DFT results

Within GGA-PBEsol, C2Si3 in Cm is found to have a minimum optical phonon frequency ω$_{min}$ at the Γ point (imaginary modes negative) of 90.50 cm^-1.